{"formula": "delta-MgB2H8", "xc": "r2SCAN+rVV10", "ρ [g/cm³]": 0.97, "E_hull (compound itself excluded from the hull) [meV/atom]": 25, "cohesion energy [eV atom⁻¹]": 3.23, "experimental value": "density = 0.987 g/cm³ (δ)"}
{"formula": "Ti5Si3C", "sg": "P63/mcm", "xc": "a learned potential, quasi-harmonic to first order, on a structure that the potential relaxed and DFT didn't", "average linear thermal expansion coefficient at room temperature (machine-learning potential) [×10⁻⁶ K⁻¹]": 8.9, "MLIP-predicted mode-averaged Gruneisen parameter at room temperature": 1.67, "thermal pressure coefficient αK_T at room temperature (MLIP) [MPa/K]": 4.19, "axial thermal expansivity along a at room temperature using a machine-learned force field [×10⁻⁶ K⁻¹]": 4.0, "b-axis CTE at room temperature (ML potential) [×10⁻⁶ K⁻¹]": 4.0, "MLIP-predicted c-axis CTE at room temperature [×10⁻⁶ K⁻¹]": 18.6}
{"formula": "D019 Ti3Sn", "sg": "P63/mmc", "xc": "rev-vdW-DF2", "mean density of states in a window of roughly ±0.2 eV centred on E_F [states/eV per atom]": 1.063}
{"formula": "Mo5Ge3C", "sg": "P63/mcm, hexagonal", "xc": "PBEsol, Reuss's bound at 300 K", "PBEsol Reuss bulk modulus K_R at room temperature [GPa]": 222.4}
{"formula": "ordered In0.375Al0.625As", "sg": "Amm2, orthorhombic", "xc": "LDA", "heat of formation [eV atom⁻¹]": -0.36}
{"formula": "4H-Ag(0001) slab", "sg": "P63/mmc, hexagonal", "case": "11.8 Å thick", "xc": "PBEsol", "E_surf [J m-2]": 0.98, "experimental value": "Ag (Fm-3m): mean surface energy = 1.14 J/m² (crystal-vapour)"}
{"formula": "RaPb2Cl6 (radium lead chloride)", "sg": "Immm, orthorhombic", "xc": "r2SCAN+rVV10", "min. optical phonon freq. [cm⁻¹]": 22, "phonon ω_max [cm⁻¹]": 202}
{"formula": "Zn2GaTe2Cl3", "sg": "C2", "xc": "r2SCAN+rVV10", "electron Fröhlich coupling constant α": 1.24, "binding energy of the large electron polaron [meV]": 32.9, "mode-averaged longitudinal polar-optical phonon energy [meV]": 26, "static relative permittivity ε_s entering the polaron model": 7.3}
{"formula": "H7O17K3S4", "sg": "P1, triclinic", "xc": "r2SCAN+rVV10", "E_hull (compound itself excluded from the hull) [meV/atom]": 13}
{"formula": "wurtzite AlAs(11-20) slab", "case": "4.0 Å thick", "xc": "PBE", "average nearest-neighbor distance [Å]": 2.422, "slab thickness d between the centres of the outermost atoms [Å]": 2.455, "minimum interatomic distance [Å]": 2.422}
{"formula": "CuCrO5As", "sg": "Pnma, orthorhombic", "xc": "r²SCAN", "ρ [g/cm³]": 4.96, "cohesion energy [eV atom⁻¹]": 4.57}
{"formula": "LuScInN3 (lutetium scandium indium nitride)", "sg": "I4mm, tetragonal", "xc": "PET-MAD-S 1.6 (machine-learned potential)", "lowest optical phonon frequency at Γ (imaginary shown as negative) [cm⁻¹]": 115.3, "lattice thermal conductivity (κ_xx + κ_yy + κ_zz)/3 at room temperature [W/(m K)]": 13.73, "300 K lattice thermal conductivity (LTC) transverse to the c axis [W/(m K)]": 15.31, "lattice contribution to the c-axis thermal conductivity at room temperature [W/(m K)]": 10.57, "average lattice thermal conductivity of the isotopically pure crystal at room temperature [W/(m K)]": 13.74}
{"formula": "KTaS3 (potassium tantalum sulfide)", "sg": "Pna21, orthorhombic", "xc": "r2SCAN+rVV10", "ρ [g/cm³]": 4.23, "E_hull (compound itself excluded from the hull) [meV/atom]": 2, "cohesion energy [eV atom⁻¹]": 4.99}
{"formula": "TiMo2 intermetallic", "sg": "I4/mmm, tetragonal", "xc": "PET-MAD-S 1.6 (machine-learned potential)", "heat of formation [eV atom⁻¹]": -0.18}
{"formula": "CaLuCuS3", "sg": "R3m", "xc": "HSEsol", "calculated E_g [eV]": 1.76}
{"formula": "Ir6Sn5B2 (iridium tin boride)", "sg": "P-62m, hexagonal", "case": "(11-20) facet", "xc": "r²SCAN", "E_surf [J m-2]": 1.21}
{"formula": "LiNi2Si (lithium nickel silicide)", "sg": "Fm-3m, cubic", "case": "cell parameters taken from LiCu2Si", "xc": "LDA", "mean density of states in a window of roughly ±0.2 eV centred on E_F [states/eV per atom]": 0.601, "mean magnitude of the group velocity on the Fermi surface [10⁵ m/s]": 5.080, "max. atomic spin moment m_s [Bohr magnetons]": 0.000}
{"formula": "CrB3O6", "sg": "Fdd2, orthorhombic", "xc": "PBE", "magnetic moment per atom [μB/atom]": 0.00}
{"formula": "WTiN (tungsten titanium nitride)", "sg": "Pmn21, orthorhombic", "case": "cell parameters taken from ZrTiN", "xc": "PBE", "mean density of states in a window of roughly ±0.2 eV centred on E_F [states/eV per atom]": 0.673}
{"formula": "LiLa2TaO6 (lithium lanthanum tantalum oxide)", "sg": "P21/c, monoclinic", "xc": "HSE06", "calculated E_g [eV]": 5.64}
{"formula": "ordered Sc0.5In0.5N", "sg": "R-3m, rhombohedral", "xc": "PBE", "CBM effective mass [m₀]": 0.72}
{"formula": "C49 TiSi2(001) slab", "sg": "Cmcm, orthorhombic", "case": "3.6 Å thick", "xc": "PBEsol", "vacuum work function [eV]": 4.37, "experimental value": "TiSi2 (Fddd): work function = 3.95 eV"}
{"formula": "L11 CuPt", "case": "+4.5% axial strain in the [0001] direction", "xc": "PBEsol", "average strain perpendicular to the loading direction [%]": -1.062}
{"formula": "Sc5Cl8 (scandium chloride)", "sg": "C2/m, monoclinic", "case": "sheet, number of layers: 2", "xc": "PBE+D3(BJ)", "cleavage energy E_cl [J m-2]": 0.32}